Simulation summary

- YScAlN3 (space group Imm2): PBEsol unit cell volume (Z = 2) 137.3 Å³, volume per atom 11.45 Å³
- AgIn5 (space group Cmmm): r2SCAN cell volume V (12 atoms) 291.2 Å³